Task: estimate the DFT-r2SCAN result for Pt6RuNi5 in Immm, orthorhombic.
Answer: modulus of the Ru atomic spin moment with SO coupling 1.43 μ_B, modulus of the Pt atomic spin moment with SO coupling 0.34 μ_B and net spin moment with SOC 7.52 μB per formula unit

Task: estimate the r2SCAN+U result for InNiCuF6 in P-31c, trigonal.
Answer: largest spin magnetic moment in an atom-centered sphere 1.73 μ_B

Q: What does DFT-r2SCAN give for RuVTa2 in Fm-3m, cubic?
A: The mean local plus induced spin moment per V atom is 0.84 μ_B.

Q: What does r2SCAN+rVV10 give for RhSbTe4 in P2/m, monoclinic?
A: The DOS-weighted average of E − E_F over occupied Te 5s states is -11.57 eV, the number of 5p electrons per tellurium atom in filled states is 4.1 and the DOS-weighted average of E − E_F over occupied Te 5p states is -3.29 eV.

Q: What does r2SCAN + spin-orbit coupling give for holes in tetragonal CsAuI3 perovskite in I4/mmm (remark: The undoped crystal's own electrons and holes change the coefficient by 10 μV/K or more up to 10¹⁹ per cm³ at 600 K and up to 10¹⁹ at 900 K, and the second set's often at heavier doping and lower temperature too. Those values, of which some even have their sign reversed, hang on the gap, and on giving electrons and holes the same relaxation time. r2SCAN usually makes a gap too narrow. HSE06 gives these bands a gap of 0.73 eV)?
A: The thermoelectric power at 600 K and a carrier density of 1e+18 cm⁻³ is 218 μV/K, the thermoelectric power at 600 K and a carrier density of 1e+19 cm⁻³ is 380 μV/K, the thermoelectric power at 600 K and a carrier density of 1e+20 cm⁻³ is 199 μV/K and the thermoelectric power at 600 K and a carrier density of 1e+21 cm⁻³ is 55 μV/K.

Q: What does r2SCAN+rVV10 give for BI3 in P63/m, hexagonal?
A: The F_vib including zero-point energy at 50 K is 33 meV per atom, the F_vib including zero-point energy at 100 K is 23 meV per atom, the F_vib including zero-point energy at 200 K is -10 meV per atom, the F_vib including zero-point energy at 298 K is -53 meV per atom, the F_vib including zero-point energy at 600 K is -225 meV per atom and the F_vib including zero-point energy at 1000 K is -511 meV per atom.

Q: What does DFT-r2SCAN give for Cu5Pd4Si in P-1, triclinic?
A: The EFG V_zz (Si) is 4.25 ×10²¹ V/m² and the (V_xx − V_yy)/V_zz at the Si site is 0.22.

Task: estimate the DFT-r2SCAN result for Nb2CrTe4 in C2/m, monoclinic.
Answer: average atomic basin volume of chromium from Bader analysis 13.1 Å3, average atomic basin volume of niobium from Bader analysis 16.2 Å3 and average atomic basin volume of tellurium from Bader analysis 31.4 Å3